* triclinic FeP4Si4 (P1): HSE06 with spin-orbit coupling density-of-states mass of the n side's electrons 0.93 mₑ, calculated excess of its least direct gap over that gap 0.33 eV